First-principles data

r²SCAN gives CrSc₆S₈ [I4/mmm] a Sc 3d electron count per atom (filled states) of 1.9, a Cr 3d electron count per atom (filled states) of 4.8, a centre of gravity of the occupied Cr 3d states with respect to the Fermi energy of -2.70 eV, a S 3p electron count per atom (filled states) of 4.8 and a centre of gravity of the occupied S 3p states with respect to the Fermi energy of -5.06 eV.
r²SCAN gives Ca2Au4Zn3Al [P-4m2] an Au 5d electron count per atom (filled states) of 9.8, a centre of gravity of the occupied Au 5d states with respect to the Fermi energy of -5.05 eV, a Zn 3d electron count per atom (filled states) of 10, a centre of gravity of the occupied Zn 3d states with respect to the Fermi energy of -7.59 eV, an Al 3p electron count per atom (filled states) of 2.9 and a centre of gravity of the occupied Al 3p states with respect to the Fermi energy of -3.11 eV.
r2SCAN+rVV10 predicts that BeCs₂Te₂ [Ibam] has a Cs 5p electron count per atom (filled states) of 6.0, a DOS-weighted average of E − E_VBM over occupied Cs 5p states of -8.64 eV, a Te 5s electron count per atom (filled states) of 1.7, a DOS-weighted average of E − E_VBM over occupied Te 5s states of -9.96 eV, a Te 5p electron count per atom (filled states) of 4.8 and a DOS-weighted average of E − E_VBM over occupied Te 5p states of -1.34 eV.
r²SCAN gives BaCu2Ge2 [I4/mmm] a Ge 4p electron count per atom (filled states) of 3.4 and a centre of gravity of the occupied Ge 4p states with respect to the Fermi energy of -2.51 eV.
r²SCAN gives BiAu₂Y₅ [I4/mcm] an Y 4d electron count per atom (filled states) of 2.1, a centre of gravity of the occupied Y 4d states with respect to the Fermi energy of -1.74 eV, an Au 5d electron count per atom (filled states) of 9.5, a centre of gravity of the occupied Au 5d states with respect to the Fermi energy of -5.09 eV, a Bi 6s electron count per atom (filled states) of 1.6 and a centre of gravity of the occupied Bi 6s states with respect to the Fermi energy of -11.29 eV.
r²SCAN gives Mo₄GaLi₂Rb₃O₁₆ [I-42d] a Rb 4p electron count per atom (filled states) of 6.0, a DOS-weighted average of E − E_VBM over occupied Rb 4p states of -7.99 eV, a Ga 4s electron count per atom (filled states) of 0.4, a DOS-weighted average of E − E_VBM over occupied Ga 4s states of -5.99 eV, a Ga 4p electron count per atom (filled states) of 0.8 and a DOS-weighted average of E − E_VBM over occupied Ga 4p states of -3.66 eV.
r²SCAN predicts that AuMoTi₂ [P4/mmm] has a Ti 3d electron count per atom (filled states) of 2.8, a centre of gravity of the occupied Ti 3d states with respect to the Fermi energy of -1.74 eV, a Mo 4d electron count per atom (filled states) of 5.6, a centre of gravity of the occupied Mo 4d states with respect to the Fermi energy of -1.84 eV, an Au 5d electron count per atom (filled states) of 9.5 and a centre of gravity of the occupied Au 5d states with respect to the Fermi energy of -5.47 eV.
r2SCAN+U gives IrCrF₆ [R-3] a Cr 3d electron count per atom (filled states) of 3.9, a DOS-weighted average of E − E_VBM over occupied Cr 3d states of -3.36 eV, an Ir 5d electron count per atom (filled states) of 6.9, a DOS-weighted average of E − E_VBM over occupied Ir 5d states of -1.90 eV, a F 2p electron count per atom (filled states) of 5.6 and a DOS-weighted average of E − E_VBM over occupied F 2p states of -5.42 eV.
r2SCAN+rVV10 gives HgRb₂Cs₂Sb₂ [R-3m] a Sb 5s electron count per atom (filled states) of 1.8, a DOS-weighted average of E − E_VBM over occupied Sb 5s states of -7.85 eV, a Sb 5p electron count per atom (filled states) of 4.6 and a DOS-weighted average of E − E_VBM over occupied Sb 5p states of -0.64 eV.
r²SCAN gives SnIn₉Mg₂ [P4/mmm] a Sn 5p electron count per atom (filled states) of 2.2 and a centre of gravity of the occupied Sn 5p states with respect to the Fermi energy of -3.18 eV.
r²SCAN gives GaAgY₂ [Amm2] a Ga 4p electron count per atom (filled states) of 2.6 and a centre of gravity of the occupied Ga 4p states with respect to the Fermi energy of -1.70 eV.
r2SCAN+U predicts that ludwigite-type Ni₂GaO₅B has a B 2p electron count per atom (filled states) of 1.0, a DOS-weighted average of E − E_VBM over occupied B 2p states of -5.66 eV, an O 2p electron count per atom (filled states) of 5.1 and a DOS-weighted average of E − E_VBM over occupied O 2p states of -3.71 eV.